| formula | symmetry | method | remark | net moment per formula unit [μB] |
|---|---|---|---|---|
| La6GdSe8 | Fm-3m | PBEsol+U | another spin order may be lower | 7.42 |